| compound | theory | remark | result |
|---|---|---|---|
| SrPd$_{2}$(100) [Fd-3m] grown on InN(10-10) [P6$_{3}$mc] | r²SCAN+rVV10 | this method failed a lab check: work of separation | work of separation W$_{sep}$ 2.32 J m⁻² |
| P4/nmm BiOBr(001) on P-3m1 Sm2O2S(0001), fit 2 | r²SCAN+rVV10 | - | work of separation W$_{sep}$ 0.279 J m⁻²; shortest interfacial contact distance 3.13 angstrom; interface dipole potential -0.0310 eV |
| TaC(100) [Fm-3m] grown on Ti(10-10) [P6$_{3}$/mmc] | r²SCAN+rVV10 | - | work of separation W$_{sep}$ 3.78 J m⁻²; shortest interfacial contact distance 2.07 angstrom; V$_{CPD}$ -0.33 eV |
| YGe$_{3}$(010) [Cmcm] grown on MoS$_{2}$(0001) [R3m] | r²SCAN+rVV10 | this method failed a lab check: work of separation | work of separation W$_{sep}$ 1.37 J m⁻² |
| rhombohedral RbLaS₂(101̄4)/cubic Si(110) | r²SCAN+rVV10 | - | work of separation W$_{sep}$ 0.787 J m⁻²; shortest interfacial contact distance 2.20 angstrom; interface dipole potential -2.13 eV |
| CuGaO$_{2}$(01-12) [R-3m] grown on InAs(110) [F-43m] | r²SCAN+rVV10 | - | work of separation W$_{sep}$ 0.825 J m⁻²; shortest interfacial contact distance 2.35 angstrom; interface dipole potential 0.0584 eV |
| Pt(111) [Fm-3m] grown on HgIn(01-12) [R-3m] | r²SCAN+rVV10 | - | work of separation W$_{sep}$ 2.96 J m⁻²; shortest interfacial contact distance 2.66 angstrom; V$_{CPD}$ 1.80 eV |
| NiAs(10-10) [P6$_{3}$/mmc] grown on W(110) [Pm-3n] | r²SCAN+rVV10 | - | work of separation W$_{sep}$ 4.34 J m⁻²; shortest interfacial contact distance 2.44 angstrom; V$_{CPD}$ 0.86 eV |
| Er(0001) [P6$_{3}$/mmc] grown on LaPd$_{3}$(111) [Pm-3m] | r²SCAN+rVV10 | - | work of separation W$_{sep}$ 3.13 J m⁻²; shortest interfacial contact distance 2.78 angstrom; V$_{CPD}$ -0.12 eV |
| Pm-3m BaNbO3(100) on Fm-3m NaF(100) | r²SCAN+rVV10 | this method failed a lab check: work of separation | work of separation W$_{sep}$ 0.697 J m⁻² |
| BaNb$_{4}$O$_{6}$(001) [P4/mmm] grown on InSe(0001) [P6$_{3}$/mmc] | r²SCAN+rVV10 | this method failed a lab check: work of separation | work of separation W$_{sep}$ 0.61 J m⁻² |
| F-43m TiPtGe(100) on I41/amd Mg2NF(001) | r²SCAN+rVV10 | - | work of separation W$_{sep}$ 2.24 J m⁻²; shortest interfacial contact distance 2.05 angstrom; interface dipole potential 2.34 eV |
| MnBi(10-10) [P6$_{3}$/mmc] grown on LaP(100) [Fm-3m] | r²SCAN+rVV10 | this method failed a lab check: work of separation | work of separation W$_{sep}$ 0.65 J m⁻² |
| F-43m AlP(100) on P21/c ZnAs2(100) | r²SCAN+rVV10 | - | work of separation W$_{sep}$ 0.91 J m⁻²; shortest interfacial contact distance 2.31 angstrom; interface dipole potential 0.61 eV |
| P6/mmm TiB2(10-12) on Fm-3m MgO(100) | r²SCAN+rVV10 | this method failed a lab check: work of separation | work of separation W$_{sep}$ 1.98 J m⁻² |
| Cr$_{2}$AlC(0001) [P6$_{3}$/mmc] grown on Cu(111) [Fm-3m], fit 2 | r²SCAN+rVV10 | - | work of separation W$_{sep}$ 4.15 J m⁻²; shortest interfacial contact distance 2.41 angstrom; V$_{CPD}$ -0.294 eV |
| ZnWO$_{4}$(010)/Pt(111) interface | r²SCAN+rVV10 | this method failed a lab check: a work of adhesion's change between two substrates | work of separation W$_{sep}$ 0.82 J m⁻²; adhesion energy W$_{ad}$ (capped at twice the metal's surface energy) 0.82 J m⁻²; contact angle θ 128 deg |
| NaMgAs(001) [P4/nmm] grown on SrZnO$_{2}$(100) [Pnma] | r²SCAN+rVV10 | - | work of separation W$_{sep}$ 0.91 J m⁻²; shortest interfacial contact distance 2.18 angstrom; interface dipole potential -0.10 eV |
| Zr-terminated ZrB$_{2}$(0001)/Os(0001) interface | r²SCAN+rVV10 | - | work of separation W$_{sep}$ 5.60 J m⁻²; adhesion energy W$_{ad}$ (capped at twice the metal's surface energy) 5.60 J m⁻²; contact angle θ 58 deg; interlayer distance at the interface 2.46 angstrom |
| DyH$_{2}$(111) [Fm-3m] grown on VB(010) [Cmcm] | r²SCAN+rVV10 | - | work of separation W$_{sep}$ 2.98 J m⁻²; shortest interfacial contact distance 1.76 angstrom; V$_{CPD}$ -0.847 eV |
| Pnma IrSi(010) on P63/mmc Ru(10-10), fit 2 | r²SCAN+rVV10 | - | work of separation W$_{sep}$ 4.63 J m⁻²; shortest interfacial contact distance 2.28 angstrom; V$_{CPD}$ 0.0824 eV |
| GaP(110) [F-43m] grown on Ga$_{2}$AsP(100) [P-4m2] [zincblende (110)], fit 3 | r²SCAN+rVV10 | - | ideal work of separation 1.18 J m⁻²; shortest interfacial contact distance 2.24 angstrom; interface dipole energy 0.05 eV |
| ScPO$_{4}$(100)/Fe(110) interface | r²SCAN+rVV10 | this method failed a lab check: a work of adhesion's change between two substrates | work of separation W$_{sep}$ 1.00 J m⁻²; adhesion energy W$_{ad}$ (capped at twice the metal's surface energy) 1.00 J m⁻²; contact angle θ 130 deg |
| Sc$_{2}$C(0001) [P-3m1] grown on Y$_{2}$Si$_{2}$O$_{7}$(110) [C2/m] | r²SCAN+rVV10 | this method failed a lab check: work of separation | work of separation W$_{sep}$ 1.31 J m⁻² |
| HoMg(110) [Pm-3m] grown on RuAs$_{2}$(010) [Pnnm] | r²SCAN+rVV10 | this method failed a lab check: work of separation | work of separation W$_{sep}$ 2.66 J m⁻² |
| Ti$_{5}$Se$_{4}$(110) [I4/m] grown on Al$_{2}$TiO$_{5}$(011) [Cmcm] | r²SCAN+rVV10 | this method failed a lab check: work of separation | work of separation W$_{sep}$ 0.790 J m⁻² |
| CdSe(10-10) [P6$_{3}$mc] grown on Ag$_{2}$O$_{3}$(110) [Fdd2] | r²SCAN+rVV10 | - | work of separation W$_{sep}$ 1.73 J m⁻²; shortest interfacial contact distance 1.74 angstrom; interface dipole potential -0.94 eV |
| NdSe$_{2}$(100) [P2$_{1}$/c] grown on MoTe$_{2}$(0001) [P6$_{3}$/mmc] | r²SCAN+rVV10 | - | work of separation W$_{sep}$ 0.302 J m⁻²; shortest interfacial contact distance 3.73 angstrom; interface dipole potential 0.103 eV |
| CoGa$_{3}$(111) [P4$_{2}$/mnm] grown on Zr$_{2}$InN(0001) [P6$_{3}$/mmc] | r²SCAN+rVV10 | - | work of separation W$_{sep}$ 3.69 J m⁻²; shortest interfacial contact distance 2.72 angstrom; V$_{CPD}$ -0.10 eV |
| Fm-3m YH2(111) on R-3c Ga2O3(0001) | r²SCAN+rVV10 | this method failed a lab check: work of separation | work of separation W$_{sep}$ 1.52 J m⁻² |
| Ag(111) [Fm-3m] grown on MnF$_{2}$(101) [P4$_{2}$/mnm] | r²SCAN+rVV10 | this method failed a lab check: work of separation | work of separation W$_{sep}$ 0.618 J m⁻² |
| LaSeF(0001) [P6$_{3}$/mmc] grown on Bi$_{2}$GeTe$_{4}$(0001) [R-3m] | r²SCAN+rVV10 | - | work of separation W$_{sep}$ 0.27 J m⁻²; shortest interfacial contact distance 3.38 angstrom; interface dipole potential 0.24 eV |